Simulation summary

- KPO₂NH (#148): r²SCAN EFG V_zz (K) -0.82 ×10²¹ V/m², η of the EFG at K 0.91, K quadrupolar coupling magnitude 1.20 MHz, highest-frequency K NQR line 0.679 MHz, EFG V_zz (P) -5.05 ×10²¹ V/m², η of the EFG at P 0.69
- GeAsP (P21): r²SCAN with spin–orbit coupling (remark: The undoped crystal's own electrons and holes change the coefficient by 10 μV/K or more up to 10¹⁸ per cm³ at 900 K, and the second set's often at heavier doping and lower temperature too. Those values hang on the gap, and on giving electrons and holes the same relaxation time. r2SCAN usually makes a gap too narrow. HSE06 gives these bands a gap of 1.42 eV) S_undoped(600 K) with DOS scattering -661 uV/K, S_undoped(900 K) with DOS scattering -483 uV/K
- Ca₂C₃ (#205): r²SCAN+rVV10 mean atomic volume 16.4 Å3/atom
- Y₆Bi₃SbTe₂ (#12): r²SCAN+rVV10 elastic shear modulus 38.4 GPa, Young's modulus of elasticity 95.9 GPa, Poisson ratio (ν) 0.25, theoretical density 7.05 g/cc, bulk modulus of elasticity 63.6 GPa, universal elastic anisotropy (A_U) 1.3
- RbCdBr3 (Pnma): r²SCAN with spin–orbit coupling spin-orbit-induced spin splitting in the valence band 0.00 meV, valence-band linear Rashba/Dresselhaus spin-splitting coefficient 0.00 eV Å, CB spin splitting 0.00 meV, spin-splitting coefficient α_CB 0.00 eV Å
- Ga₃Al₂P₃Sb₂ (#160), substitutional silicon impurity at the antimony site (Si_Sb) (next to 4 Ga), 1 in 8: LDA (remark: doubtful: it includes the strain energy of another functional's geometry) substitutional energy 0.19 eV
- Ge₈H₁₉AlCl₂N₂ (#4): vdW-DF3-opt2 m_h* (harmonic average over directions) 2.370 mₑ
- BaLaZnNbO₆ (#1): r²SCAN C24 25.2 GPa, C25 3.1 GPa, C26 10.6 GPa, C34 5.1 GPa, C35 6.6 GPa, C36 2.9 GPa
- Mn2RuSi (F-43m): r²SCAN with spin–orbit coupling MCA constant 1.58 MJ/m³, magnetocrystalline anisotropy (MCA) 0.25 meV per magnetic atom
- kappa-Al₂O₃: r²SCAN with spin–orbit coupling spin-orbit-induced spin splitting in the valence band 0.00 meV, CB spin splitting 0.00 meV
- Bi₃Se₄(0001) [R3̄m] deposited on ZnS(101̄0) [P6₃mc] [4H polytype], coincidence cell 3: r²SCAN+rVV10 (remark: this method failed a lab check: work of separation) ideal work of separation (W_sep) 0.364 J m⁻²
- CsMgVBr6 (C2): r²SCAN+U+rVV10 formation enthalpy -1.48 eV atom⁻¹